Task: estimate the r²SCAN result for Co2NiZn8 (Immm).
Answer: N(E_F) 0.26 per eV per atom

Q: What does revTPSS give for an In-for-Ge substitution (site 5 of 5) in SnGe5 (P2_1) (substitution level 1/20) (remark: doubtful: it includes the strain energy of another functional's geometry)?
A: The substitutional energy is 0.63 eV.

Task: estimate the GFN1-xTB (tight binding) result for Ti4C3S (P63/mmc).
Answer: B_0 202 GPa

Q: What does r²SCAN+rVV10 give for AuInSe2 (P-1)?
A: The elastic stiffness C11 is 64.7 GPa, the elastic stiffness C12 is 23.7 GPa, the elastic stiffness C13 is 16.1 GPa, the elastic stiffness C22 is 55.8 GPa, the elastic stiffness C23 is 14.6 GPa and the elastic stiffness C33 is 45.3 GPa.

Task: estimate the r²SCAN result for calcium orthogermanate (Fddd).
Answer: shear modulus 44.8 GPa, E-modulus 117 GPa, Poisson ratio 0.31, density ρ 3.69 g/cm³, bulk modulus 100 GPa and elastic anisotropy index Aᵁ 1.0
When Ca2GeO4 (α) is measured, the density is 3.62 g/cm³.

Task: estimate the r²SCAN with HSE06 band edges result for the O vacancy in magnesium diselenite (Pbcn) (on the 8d position, fractional coordinates 0.19, 0.21, 0.16) (remark: further charges may be stable).
Answer: full width at half maximum of the emission band at 300 K for electron capture at charge +1 0.59 eV

Task: estimate the r²SCAN result for MnFe2Pd6 (C2/m).
Answer: resistivity–mean free path product along the worst axis 16.5 ×10⁻¹⁶ Ω m² and transport spin polarization 71 %

Task: estimate the DD-RSH-CAM result for interstitial H in BeSiP2 (I-42d).
Answer: ε(1+/1-) − E_v 1.39 eV and E_c − ε(1+/1-) 0.55 eV

Q: What does r²SCAN give for PbIn2S4 (Pnma)?
A: The energy separation between the two highest valence bands is 0.00 eV.

Q: What does r²SCAN give for Ta2CrFe (Fm-3m) (+3% (001) biaxial strain, out-of-plane dimension fixed)?
A: The density of states within about 0.2 eV of the Fermi energy is 0.284 states/eV per atom, the mean Fermi speed is 3.722 10⁵ m/s, the energy difference ΔE with respect to the unstrained lattice is 45.28 meV per atom and the average in-plane stress (σ_xx + σ_yy)/2 (tensile > 0) is 15.77 GPa.

Q: What does r²SCAN give for Hf6Si2B (P-62m)?
A: The volume-specific absorption cross-section σ_abs/V of a small sphere in H₂O (400–700 nm) is 16 μm²/μm³ and the volume-specific absorption cross-section σ_abs/V of a small sphere in H₂O (700–1350 nm) is 4.0 μm²/μm³.

Q: What does PET-OMat-S+D3(BJ) (machine-learned potential) give for ScBi3Se6 (R3m)?
A: The Hill shear modulus is 17.08 GPa, the Young's modulus (Voigt–Reuss–Hill average) is 44.11 GPa, the elastic modulus C11 is 69.64 GPa, the elastic modulus C12 is 23.99 GPa, the elastic modulus C13 is 23.07 GPa and the elastic modulus C33 is 44.69 GPa.